Calculated properties

Calculations on Fe2Co [Cmmm] with r²SCAN yield a distance to the convex hull of 39 meV per atom, an E$_{coh}$ of 4.81 eV atom⁻¹, a Fermi-level density of states of 0.36 per eV per atom, a γ$_{band}$ of 2.55 mJ/(mol K²) and a density of 8.25 g/cm3.

Calculations on Ti2NiP [P21/m] with PBEsol+DMFT yield an electronic heat capacity coefficient of 7.480 mJ/(mol K²).

With r²SCAN+rVV10, we obtain for Rb$_{3}$AcTh$_{2}$Te$_{6}$ [C2/m] a distance to the convex hull of 44 meV per atom, an E$_{coh}$ of 4.33 eV atom⁻¹, a Fermi-level density of states of 0.59 per eV per atom, a γ$_{band}$ of 16.7 mJ/(mol K²), a density of 6.04 g/cm3 and an E$_{form}$ (SOC) of -1.482 eV atom⁻¹.

Calculations on CaIr$_{2}$O$_{6}$ [Pnma] with r²SCAN yield an entropy of lattice vibrations at 50 K of 8.1 J/(mol K), an entropy of lattice vibrations at 100 K of 36.0 J/(mol K), an entropy of lattice vibrations at 200 K of 104.4 J/(mol K), an entropy of lattice vibrations at 298 K of 165.6 J/(mol K), an entropy of lattice vibrations at 600 K of 300.6 J/(mol K) and an entropy of lattice vibrations at 1000 K of 409.5 J/(mol K).

Calculations on Sc$_{8}$As$_{3}$PS$_{4}$ [R$\bar{3}$m] with r²SCAN yield a distance to the convex hull of 9 meV per atom, an E$_{coh}$ of 5.40 eV atom⁻¹, a Fermi-level density of states of 0.36 per eV per atom, a γ$_{band}$ of 13.8 mJ/(mol K²) and a density of 4.08 g/cm3.

Calculations on Cu$_{9}$SbAs$_{2}$S$_{12}$ [I$\bar{4}$2m] with r²SCAN yield a distance to the convex hull of 22 meV per atom, an E$_{coh}$ of 3.57 eV atom⁻¹, a Fermi-level density of states of 0.06 per eV per atom, a γ$_{band}$ of 3.6 mJ/(mol K²), a density of 4.59 g/cm3 and an E$_{form}$ (SOC) of -0.291 eV atom⁻¹.

With r²SCAN, we obtain for the AgZn crystal a volumetric change from elements to compound of -2.30 %, a formation enthalpy of -5.98 kJ/mol and an energy above competing phases of -0.40 kJ/mol.

Calculations on La$_{2}$Rh$_{2}$Sb [Immm] with r²SCAN yield a distance to the convex hull of 68 meV per atom, an E$_{coh}$ of 5.24 eV atom⁻¹, a Fermi-level density of states of 0.45 per eV per atom, a γ$_{band}$ of 5.35 mJ/(mol K²), a density of 8.63 g/cm3 and an E$_{form}$ (SOC) of -0.982 eV atom⁻¹.